Calculated properties

Q: What does r2SCAN+U+rVV10 give for orthorhombic KMnCl3 (potassium manganese chloride) [Imma]?
A: The unit-cell volume (Z = 4) is 492.0 Å³.

Task: estimate the DFT-r2SCAN result for Hf3AlO [Cmcm].
Answer: unit-cell volume (Z = 4) 329.6 Å³

Task: estimate the DFT-PBE result for CsHfF3 [Pm-3m].
Answer: unit-cell volume 90.63 Å³ and number of formula units Z 1

Task: estimate the r2SCAN+rVV10 result for trigonal KHgScCl6 (potassium mercury scandium chloride) [P-31c].
Answer: unit-cell volume 512.6 Å³ and number of atoms in the cell 18

Q: What does r2SCAN+rVV10 give for Sc2SbTe3 [P-3m1]?
A: The unit-cell volume (Z = 2) is 364.9 Å³.

Task: estimate the DFT-HSE06 result for Y2TeO6 [I-42m].
Answer: unit-cell volume 256.2 Å³, number of formula units Z 2 and volume per atom 14.23 Å³

Task: estimate the DFT-PBE result for monoclinic BaSc2ZrS4 (barium scandium zirconium sulfide) [C2/m].
Answer: unit-cell volume (Z = 2) 359.1 Å³ and volume per atom 22.44 Å³

Q: What does DFT-PBEsol give for cubic IrGaSn intermetallic [F-43m]?
A: The unit-cell volume (12 atoms) is 229.4 Å³ and the volume per atom is 19.12 Å³.

Q: What does DFT (LDA) give for cubic MnAl intermetallic [Pm-3m]?
A: The unit-cell volume (2 atoms) is 24.02 Å³.

Q: What does r2SCAN+rVV10 give for orthorhombic HoScO3 (holmium scandium oxide) [Pnma]?
A: The unit-cell volume (20 atoms) is 240.4 Å³.

Q: What does PET-OMAD-S (machine-learned potential) give for tetragonal WSe3 (tungsten selenide) [P4/nmm]?
A: The unit-cell volume (Z = 2) is 259.1 Å³.

Task: estimate the SCAN result for orthorhombic Cd4P2I3 [Pbca].
Answer: unit-cell volume 2099 Å³, number of atoms in the cell 72 and volume per atom 29.15 Å³

Task: estimate the DFT-PBEsol result for tetragonal Mg2CdN2 (magnesium cadmium nitride) [I4/mmm].
Answer: unit-cell volume (10 atoms) 128.2 Å³

Q: What does HSE12 give for TaCo2B4 [Immm]?
A: The unit-cell volume is 114.8 Å³ and the number of atoms in the cell is 14.

Q: What does DFT-r2SCAN give for rhombohedral CuAu2RhO4 (copper gold rhodium oxide) [R-3m]?
A: The unit-cell volume (hexagonal axes) is 296.2 Å³ and the number of atoms in the cell is 24.

Q: What does PBE+U give for V2Al4O9 [Pbam]?
A: The unit-cell volume (30 atoms) is 351.0 Å³.